First-principles data

1. GeSiO4 (I4_1md): PBEsol volume of the conventional unit cell 207.1 Å³, number of formula units Z 4
2. BaMnO2 (I-42d): r2SCAN+U volume of the conventional unit cell 268.8 Å³, number of formula units Z 4, volume per atom 16.80 Å³
3. NaGaH3 (P2_1/c): r2SCAN volume of the conventional unit cell 283.6 Å³, number of formula units Z 4
4. BaAsH (R3m): LDA volume of the conventional unit cell (hexagonal axes) 219.0 Å³, number of atoms in the cell 9